DFT results

amorphous Ta2O5, Eu on Ta's site, mean over sites; HSE06 (remark: this method missed its lab check; a learned potential made the glass; only 1 of 6 sites gave a value); vertical (Franck–Condon) -1 → 0 transition level above the VBM 0.02 eV; vertical charge transition level below the CBM, charge -1 to 0 4.87 eV
O-Hf-Si-N glass (18.2 at.% Hf, 18.2 at.% Si and 18.2 at.% N, balance O), Ni_{Si}, averaged over sites; HSE06 (remark: this method missed its lab check in oxides; a learned potential made the glass; only 3 of 6 sites gave a value); vertical (Franck–Condon) 0 → -1 transition level above the VBM 2.05 eV; vertical charge transition level below the CBM, charge 0 to -1 2.31 eV
O-Ga glass (40 at.% Ga, balance O), Cl_{i}, averaged over sites; HSE06 (remark: this method missed its lab check; a learned potential made the glass; only 1 of 6 sites gave a value); vertical (Franck–Condon) 0 → +1 transition level above the VBM -0.35 eV; vertical charge transition level below the CBM, charge 0 to +1 4.22 eV; vertical (Franck–Condon) -1 → 0 transition level above the VBM 0.14 eV; vertical charge transition level below the CBM, charge -1 to 0 3.73 eV